TPSS gives Br1 H2 I3 Tl2 in No. 42 a conventional cell volume (32 atoms) of 1087 Å³ and a volume per atom of 33.96 Å³. r2SCAN predicts that As3 Co2 Mn3 Ru1 in No. 38 has a conventional cell volume of 246.8 Å³ and a number of atoms in the cell of 18. rev-vdW-DF2 gives Pd2 S1 Se3 in No. 4 a conventional cell volume of 247.4 Å³ and a number of formula units Z of 2. GFN1-xTB (tight binding) predicts that wurtzite SiGe in No. 186 has a conventional cell volume of 92.63 Å³, a number of formula units Z of 2 and a volume per atom of 23.16 Å³. PET-OMat-S (machine-learned potential) predicts that Pb1 Zr1 in No. 63 has a conventional cell volume of 200.5 Å³ and a number of atoms in the cell of 8. SevenNet-0 (machine-learned potential) predicts that HfSnSi2O8 in P3 has a conventional cell volume of 243.7 Å³, a number of formula units Z of 1 and a volume per atom of 20.30 Å³. r2SCAN gives Au1 Pt1 Ti6 in No. 200 a conventional cell volume (8 atoms) of 129.5 Å³ and a volume per atom of 16.19 Å³. PBE gives GeSi3 in P-4m2 a conventional cell volume (4 atoms) of 85.09 Å³. r2SCAN gives Al2 Ge1 Zn1 in No. 123 a conventional cell volume of 65.12 Å³, a number of formula units Z of 1 and a volume per atom of 16.28 Å³. revTPSS predicts that Mn3 O8 Ta2 in No. 88 has a conventional cell volume (Z = 8) of 1236 Å³ and a volume per atom of 11.88 Å³. PBEsol gives AgAlS2 in C2/c (remark: doubtful: it relaxed to a cell whose proportions differ from the given one's by over 8%) a conventional cell volume of 325.5 Å³ and a number of atoms in the cell of 16. HSE06 predicts that Mo3 W5 in No. 115 has a conventional cell volume of 127.2 Å³ and a number of formula units Z of 1. r2SCAN gives Ni1 O1 in No. 216 (remark: doubtful) a conventional cell volume (Z = 4) of 87.38 Å³ and a volume per atom of 10.92 Å³. PBEsol gives moncheite (PtTe2) a conventional cell volume (3 atoms) of 75.56 Å³. Stillinger-Weber (force field) gives Hg2 S1 Te1 in No. 43 a conventional cell volume of 929.7 Å³ and a number of atoms in the cell of 32. MACE-MPA-0 (machine-learned potential) predicts that O1-LiTiS2 has a conventional cell volume (4 atoms) of 63.94 Å³. r2SCAN gives Co4 Fe4 Ge1 Si3 in No. 6 a conventional cell volume of 135.6 Å³, a number of atoms in the cell of 12 and a volume per atom of 11.30 Å³. r2SCAN+rVV10 predicts that C12H17ClO3 in P-1 has a conventional cell volume of 557.0 Å³ and a number of atoms in the cell of 66. r2SCAN gives Nb1 O15 P5 in No. 5 a conventional cell volume (42 atoms) of 581.3 Å³ and a volume per atom of 13.84 Å³. r2SCAN+rVV10 predicts that Au2 Br3 Cl1 Zn1 in No. 46 has a conventional cell volume of 774.2 Å³ and a number of formula units Z of 4. r2SCAN gives RbLi2YF6 in Pmma a conventional cell volume of 252.0 Å³, a number of formula units Z of 2 and a volume per atom of 12.60 Å³. r2SCAN gives Ga1 Ir1 Ni2 in No. 216 a conventional cell volume (Z = 4) of 197.3 Å³. Stillinger-Weber (force field) gives Cd2 S3 Zn1 in No. 119 a conventional cell volume (12 atoms) of 276.0 Å³. LDA predicts that Fe2 Te1 in No. 164 has a conventional cell volume of 97.41 Å³ and a number of formula units Z of 2. LDA predicts that InGaAlN3 in P21 has a conventional cell volume of 144.1 Å³, a number of formula units Z of 2 and a volume per atom of 12.00 Å³. AM05 predicts that Al4 B14 Ba6 O33 in No. 2 has a conventional cell volume of 1442 Å³ and a number of atoms in the cell of 114. r2SCAN gives C6 Cs2 Fe1 N6 Na1 in No. 14 a conventional cell volume (32 atoms) of 627.5 Å³. MACE-MPA-0 (machine-learned potential) predicts that Na2GeTeO6 in R-3 has a conventional cell volume (hexagonal axes, 30 atoms) of 330.9 Å³ and a volume per atom of 11.03 Å³. PBEsol gives Ti4Mo3 in I4/mmm a conventional cell volume of 220.6 Å³, a number of formula units Z of 2 and a volume per atom of 15.75 Å³. r2SCAN+rVV10 predicts that In1 Sr1 Te3 Tl3 in No. 42 has a conventional cell volume of 2095 Å³, a number of formula units Z of 8 and a volume per atom of 32.74 Å³. LDA gives Ge8 Si7 Sn1 in No. 216 a conventional cell volume of 1380 Å³ and a number of formula units Z of 4. PBEsol predicts that CoAuPb4 in I422 has a conventional cell volume (Z = 2) of 280.2 Å³.